DFT results

| crystal | symmetry | system | theory | remark | average electron effective mass [m₀] |
|---|---|---|---|---|---|
| K2TeI2Br2 | P42/mnm | - | PBEsol | - | 0.47 |
| rubidium neodymium erbium oxide Rb4Nd3ErO8 | R-3m, no. 166 | - | r2SCAN | - | 0.64 |
| Cs2F6Si | Fm-3m, no. 225 | keeping the Cs2RuF6 lattice | LDA | - | 0.48 |
| BiOPS2 | P4/nmm, no. 129 | - | BEEF-vdW | doubtful: the gap is so narrow that the bands may be inverted | 0.08 |
| rubidium potassium yttrium iodide RbK2YI6 | R-3, no. 148 | - | rMS-RPBEl | doubtful | 3.71 |
| cadmium zinc selenide CdZn6Se7 | R3m, no. 160 | +1.5% equibiaxial strain in (0001), other strain components zero | r²SCAN+D3(BJ) | - | 0.12 |
| GeO6TeZn | P312, no. 149 | - | r2SCAN | - | 0.29 |
| barium niobium oxide Ba2Nb2O7 | C2/m, no. 12 | - | r2SCAN | - | 0.58 |
| YSc2In3TeS5 | Cm | - | HLE17 | doubtful | 1.01 |
| copper gold gallium telluride CuAuGa2Te4 | I-4, no. 82 | - | r²SCAN+rVV10 | - | 0.05 |
| Ag2SnGeCl6 | R3 | - | PBEsol | - | 0.90 |
| cesium potassium cobalt fluoride Cs3K3CoF8 | C2/m, no. 12 | - | r²SCAN+U | - | 0.67 |
| HgMg2SSeTe | Cm, no. 8 | - | PBEsol | doubtful: the gap is so narrow that the bands may be inverted | 0.07 |
| sodium platinum bromide Na2PtBr6 | R-3, no. 148 | - | r²SCAN+rVV10 | - | 1.80 |
| C6H4S4 | P2_1/c, no. 14 | external pressure of 6 GPa | r²SCAN+rVV10 | - | 0.92 |
| HIO6Sr2 | P1, no. 1 | - | r2SCAN | - | 0.65 |
| rubidium lithium gold hydride Rb2LiAuH6 | I4/mmm, no. 139 | - | TASK | - | 1.34 |
| AcBa2O6Sb | R-3, no. 148 | - | r2SCAN | - | 0.42 |
| calcium silver selenide CaAg2Se2 | P-3m1, no. 164 | - | LDA | - | 0.08 |
| ordered Ge0.5Si0.5S2 | I-4, no. 82 | - | GLLB-SC | - | 1.00 |
| lithium cerium neptunium selenide Li2CeNpSe4 | P2/m, no. 10 | - | r2SCAN | - | 0.52 |
| strontium nickel fluoride SrNiF4 | I4/mcm, no. 140 | - | r²SCAN+U | - | 5.00 |
| thallium gold iodide TlAuI2 | C2/m, no. 12 | - | WC | - | 0.50 |
| AgCaO4Sb | I-4, no. 82 | - | PBEsol | - | 0.48 |